1. ZrTiCu (I4mm): PET-OMat-S (machine-learned potential) unit cell volume 104.4 Å³, number of formula units Z 2, volume per atom 17.39 Å³